DFT results

YSc3S4 [Cmmm]
functional: r²SCAN
theoretical energy gap: 0.00 eV

orthorhombic Ba2Ge [Pnma], C dopant on a Ge site (CGe), defect formation energy minimized over growth conditions
functional: r2SCAN with HSE06 band edges
remark: further charges may be stable
formation energy with the Fermi level at midgap: 2.01 eV